Within r2SCAN, Ta3W2 (No. 69) is found to have a unit cell volume (Z = 4) of 341.4 Å³ and a volume per atom of 17.07 Å³.
Zn2Mg2S3Te (No. 65) was studied in PBEsol+D3(BJ), where its unit cell volume equals 284.7 Å³ and its number of formula units Z equals 2.
Sr2V3O18Se5 (No. 62) was studied in r²SCAN+U, where its conventional cell volume equals 1631 Å³ and its number of atoms in the cell equals 112.
PtHf3 (No. 194) was studied in PBEsol, where its volume of the unit cell (Z = 2) equals 153.1 Å³ and its volume per atom equals 19.14 Å³.
Within PBE, K4AgAuBi2 (C2/m) is found to have a cell volume (Z = 2) of 586.5 Å³.
Zr2HfGeO8 (No. 111) was studied in PBEsol, where its unit-cell volume (Z = 1) equals 128.0 Å³ and its volume per atom equals 10.66 Å³.
InGa2B3P6 (No. 156) was studied in rev-vdW-DF2, where its volume of the conventional unit cell (Z = 1) equals 200.8 Å³ and its volume per atom equals 16.74 Å³.
SnCe3 (No. 221) was studied in r2SCAN, where its conventional cell volume equals 115.8 Å³, its number of formula units Z equals 1 and its volume per atom equals 28.94 Å³.
Within r²SCAN+rVV10, CsCl-type CuSc is found to have a conventional cell volume of 33.56 Å³, a number of formula units Z of 1 and a volume per atom of 16.78 Å³.
Within PBEsol, hexagonal-diamond Ge (P63/mmc) is found to have a volume of the unit cell of 92.53 Å³ and a number of atoms in the cell of 4.
CdTi3O7 (Cc) was studied in HSE06, where its cell volume V (Z = 8) equals 968.0 Å³.
CaMg2Ni9 (R-3m) was studied in r2SCAN, where its volume of the unit cell (hexagonal axes) equals 469.8 Å³ and its number of formula units Z equals 3.